First-principles data

r2SCAN run on LaPt6B2 (R-3m) finished: unit cell volume (hexagonal axes, 27 atoms) = 425.8 Å³
SevenNet-0+D3(BJ) (machine-learned potential) run on SnSiO4 (No. 65) finished: unit cell volume = 121.0 Å³, number of formula units Z = 2
r2SCAN run on LiMnCrCl6 (No. 146) finished: unit cell volume (hexagonal axes, 27 atoms) = 578.9 Å³
r2SCAN run on barium zinc oxysulfide (BaZnOS) (No. 186) finished: unit cell volume = 171.7 Å³, number of formula units Z = 2
r2SCAN+rVV10 run on Bi2GeSe5 (P-3m1) finished: unit cell volume (8 atoms) = 231.3 Å³
rVV10 run on C4Cl3CoO4Ge (No. 146) finished: unit cell volume (hexagonal axes) = 742.3 Å³, number of atoms in the cell = 39
r2SCAN+rVV10 run on double perovskite Ba2ZnMoO6 finished: unit cell volume = 527.6 Å³, number of formula units Z = 4
AM05 run on delta-aluminium oxide hydroxide (No. 31) finished: unit cell volume (Z = 2) = 56.24 Å³
r2SCAN run on Zn2VN3 (No. 36) finished: unit cell volume (24 atoms) = 275.0 Å³
rVV10 run on CClN (No. 107) finished: unit cell volume (Z = 2) = 135.0 Å³
PET-MAD-S 1.6 (machine-learned potential) run on Ag3AsSe3 (No. 161) finished: unit cell volume (hexagonal axes, 42 atoms) = 1006 Å³
LDA run on rhombohedral tungsten(IV) sulfide finished: unit cell volume (hexagonal axes) = 151.4 Å³, number of atoms in the cell = 9
r2SCAN run on La2Co2Ge2N (No. 12) finished: unit cell volume = 251.9 Å³, number of atoms in the cell = 14, volume per atom = 18.00 Å³
r2SCANh run on lakargiite (calcium zirconium trioxide) finished: unit cell volume (Z = 4) = 256.6 Å³, volume per atom = 12.83 Å³
r2SCAN+rVV10 run on Cu3AlS4 (No. 215) finished: unit cell volume (8 atoms) = 141.5 Å³
r2SCAN+rVV10 run on Ba2ScVO6 (Fm-3m) finished: unit cell volume = 516.0 Å³, number of formula units Z = 4, volume per atom = 12.90 Å³